First-principles data

According to PBEsol, Ti₃Nb₁₃ [Amm2, #38] has a density of states within about 0.4 eV of the Fermi energy of 1.490 states/eV per atom.